Compound	Space group	System	Functional	Result
monoclinic IrSe<sub>6</sub>Ti<sub>2</sub>	C2/m	-	r2SCAN+rVV10	mean atoms-in-molecules (AIM) basin volume for Ti 9.4 Å^3; mean atoms-in-molecules (AIM) basin volume for Ir 16.9 Å^3; mean atoms-in-molecules (AIM) basin volume for Se 26.6 Å^3
monoclinic InSb<sub>2</sub>Se	Cm	-	r2SCAN+rVV10	450 nm reflectance 59 %; 550 nm reflectance 55 %; 633 nm reflectance 56 %; 650 nm reflectance 55 %
tetragonal Al<sub>2</sub>MoZn(112) surface	I4/mmm	-	r²SCAN	specific surface energy 1.94 J/m^2
monoclinic CdCu<sub>2</sub>S<sub>2</sub>Se<sub>2</sub>Sn	C2	Co<sub>Sn</sub>, in the growth that favours it most	r2SCAN with HSE06 band edges	formation energy with the Fermi level at midgap 1.07 eV